Within r2SCAN with HSE06 band edges, a Si$_{\mathrm{i}}$ center in monoclinic Ca$_{4}$SiN$_{4}$ in No. 14 (remark: further charges may be stable) is found to have a number of unpaired electrons in the +4 charge state of 0.00, a number of unpaired electrons in the +3 charge state of 1, a number of unpaired electrons in the +2 charge state of 0.00, a number of unpaired electrons in the +1 charge state of 1 and a number of unpaired electrons in the -1 charge state of 1. A S$_{\mathrm{Zn}}$ center in orthorhombic Y$_{2}$ZnS$_{4}$ in No. 62 was studied in r2SCAN with HSE06 band edges, where its number of unpaired electrons in the +2 charge state equals 0.00, its number of unpaired electrons in the +1 charge state equals 1, its number of unpaired electrons in the 0 charge state equals 0.00, its number of unpaired electrons in the -1 charge state equals 1 and its number of unpaired electrons in the -2 charge state equals 0.00.